Simulation summary

## Ti<sub>5</sub>MoN<sub>6</sub> (C2/m, monoclinic)
r2SCAN meta-GGA results
volume of the conventional unit cell: 230.8 Å³
number of formula units Z: 2
volume per atom: 9.618 Å³